DFT results

Compound; Symmetry; Theory; Remark; Result
tetragonal HfTaSe; P4/nmm, tetragonal; r2SCAN+rVV10; -; total magnetic moment 0.00 μB per formula unit
rhombohedral Mn₂NiMoO₆; R3, rhombohedral; LDA+U; -; magnetic moment 9.51 μB per formula unit
monoclinic KBaFe₄As₄; C2/m, monoclinic; GGA-PBEsol; another spin order may be lower; magnetic moment 1.67 μB per formula unit
Co2FeAl; Fm-3m; AM05; -; magnetic moment 4.91 μB per formula unit
CeCu2SiGe; I4mm; GGA-PBEsol; -; magnetic moment 0.42 μB per formula unit
monoclinic Li₂Sn₃O₇; C2/m, monoclinic; r2SCAN+rVV10; -; total magnetic moment 0.00 μB per formula unit
monoclinic Cu₂MnSnO₄; C2/m, monoclinic; r2SCAN+U; -; net moment 0.00 μB/formula unit
triclinic InRhTiO₅; P1̄, triclinic; r²SCAN; -; total spin moment 0.00 μB per formula unit